Within DFT (r2SCAN), cubic ScPdZn3 (Pm-3m) is found to have a PDOS(EF) of scandium 3d orbitals per eV per atom of Sc of 1.46, a PDOS(EF) of palladium 4d orbitals per eV per atom of Pd of 0.15 and a PDOS(EF) of zinc 3d orbitals per eV per atom of Zn of 0.012. Within rev-vdW-DF2, a neutral Au vacancy defect (Vac_Au) in rhombohedral NiAu3As8 (R-3) (24 atoms/cell) is found to have a DOS near EF (about ±0.4 eV) of 0.403 states/eV per atom. Within r2SCAN+rVV10, triclinic Ti2VMoTe5 (P-1) is found to have a ΔEf of -0.56 eV per atom. Within HSE06 + SOC, monoclinic Ag2SiSe3 (P21/c) is found to have an intrinsic Seebeck coefficient along the direction of highest electrical conductivity at 900 K of -813 μV/K, an intrinsic Seebeck coefficient along the second most conductive axis at 900 K of -762 μV/K and an intrinsic S at T = 900 K along the principal axis with the smallest σ of -850 μV/K. orthorhombic MgIr2 (Cmcm) was studied in r2SCAN+rVV10, where its ρ_calc equals 15.55 g/cm³, its E_hull (compound itself excluded from the hull) equals 190 meV/atom, its E_coh equals 5.77 eV per atom and its DOS(EF) equals 0.95 per eV per atom. cubic Ti4P3 (I-43d) was studied in DFT (r2SCAN), where its plasma frequency ωp equals 3.1 eV, its Fermi-surface rms of the electron group velocity equals 0.30 ×10⁶ m/s, its N(EF) for both spins equals 0.57 per eV per atom, its Eliashberg coupling constant λ equals 0.60, its electron–phonon transport coupling constant λtr equals 0.59 and its phonon energy at 50% of the integrated transport EPC strength λtr equals 26 meV. triclinic Rb2FeBr4 (P-1) was studied in r2SCAN+U+rVV10, where its effective hole mass along a direction 6 degrees from the crystallographic b axis equals 23 m₀. Within r2SCAN+D3(BJ), cubic SiH4 (I-43m) is found to have a calculated direct band gap of 7.388 eV.